Calculated properties

Crystal  Space group  Theory  per-atom electron population of the occupied Cs(5p) states  Cesium 5p band centre (filled states only, valence band top at zero) [eV]  per-atom electron population of the occupied Te(5s) states  Tellurium 5s band centre (filled states only, valence band top at zero) [eV]  per-atom electron population of the occupied Te(5p) states  Tellurium 5p band centre (filled states only, valence band top at zero) [eV]
Cs2TeF6  P63mc  r²SCAN  6.0  -6.10  1.6  -8.06  1.5  -5.41